Simulation summary

Task: estimate the r2SCANh result for CuTaO3 (R-3c).
Answer: average volume per atom 11 Å^3/atom

Q: What does LDA give for InCl (Cmcm) (-0.75% biaxial strain in the (001) plane)?
A: The computed lowest direct bandgap is 0.767 eV.

Task: estimate the r2SCAN + spin-orbit coupling result for PrRhC₂ (Amm2) (remark: The undoped crystal's own electrons and holes change the coefficient by 10 μV/K or more up to 10²¹ per cm³ at 300 K, up to 10²¹ at 600 K and up to 10²¹ at 900 K, and the second set's often at heavier doping and lower temperature too. Those values, of which some even have their sign reversed, hang on the overlap, and on giving electrons and holes the same relaxation time. r2SCAN can close a real gap).
Answer: conductivity-to-relaxation-time ratio (undoped, a direction, 300 K) 120 ×10¹⁸ per Ω m s, conductivity-to-relaxation-time ratio (undoped, a direction, 600 K) 130 ×10¹⁸ per Ω m s, conductivity-to-relaxation-time ratio (undoped, a direction, 900 K) 130 ×10¹⁸ per Ω m s, undoped conductivity σ along lattice vector b divided by scattering time τ at 300 K 100 ×10¹⁸ per Ω m s, undoped conductivity σ along lattice vector b divided by scattering time τ at 600 K 100 ×10¹⁸ per Ω m s and undoped conductivity σ along lattice vector b divided by scattering time τ at 900 K 100 ×10¹⁸ per Ω m s

Q: What does r²SCAN give for Ag₁₂ZnAl₃ (P4/mmm)?
A: The Re(ε) at 633 nm is -16 and the optical dielectric constant (imaginary part, 633 nm) is 11.

Task: estimate the r²SCAN result for Ca6GaAl (I4/mmm).
Answer: nearest-neighbour bond length d(Ca–Al) 3.20 Å, nearest-neighbour bond length d(Ca–Ga) 3.20 Å and shortest Ca–Ca distance 3.57 Å

Task: estimate the r²SCAN result for Pd2Zn (I4/mmm).
Answer: mean Bader basin volume V_Bader of Pd 16.0 Å^3 and mean Bader basin volume V_Bader of Zn 10.7 Å^3

Task: estimate the r2SCAN+rVV10 result for Rb₃Ce₃ZrSe₈ (R3̄m).
Answer: magnitude of the Zr quadrupole coupling constant 2.21 MHz and max. NQR freq. (Zr) 0.662 MHz

Q: What does r2SCAN with HSE06 band edges give for a zinc-on-selenium antisite defect in wurtzite ZnSe?
A: The zero-phonon line (ZPL) for hole capture at q = +1 is 1.25 eV, the relaxation energy E_rel (hole capture, initial charge +1) is 0.52 eV, the average phonon energy for hole capture in charge state +1 is 17 meV, the S (Huang–Rhys, lower bound) for h⁺ capture at q = +1 is 30.4, the ΔEb (classical, nonradiative hole capture, q = +1) is 0.26 eV and the luminescence peak if a centre of charge +1 captures a hole radiatively is 0.73 eV.

Task: estimate the r²SCAN result for the neutral sulfur self-interstitial in Sc₈P₃Te₃S (R3̄m) (30-atom cell, from the pure elements).
Answer: formation energy -4.7 eV

Task: estimate the r²SCAN result for TlNdMo₂O₈ (P4/nnc).
Answer: splitting of the top two valence bands 0.00 eV

Task: estimate the PET-OMat-S (machine-learned potential) result for AlIn₂GaO₆ (P6̄m2).
Answer: frequency of the lowest Γ-point optical mode (negative values denote imaginary frequencies) 86.21 cm-1, direction-averaged lattice contribution to the thermal conductivity at 300 K 16.08 W/mK, basal-plane (⊥ c) lattice thermal conductivity at T = 300 K 17.55 W/mK, c-axis component of the lattice thermal conductivity tensor at 300 K 13.13 W/mK and isotropic average of the lattice thermal conductivity tensor at 300 K in the absence of isotopic disorder 16.14 W/mK

Task: estimate the HSE06 + spin-orbit coupling result for holes in Cd5(BO3)3F (Cm) (remark: The holes are so heavy that they may hop rather than move in bands, which the calculation assumes).
Answer: maximum PF/τ at 300 K 8.9 ×10¹⁰ W/(m K² s), maximum PF/τ at 600 K 9.7 ×10¹⁰ W/(m K² s) and maximum PF/τ at 900 K 10 ×10¹⁰ W/(m K² s)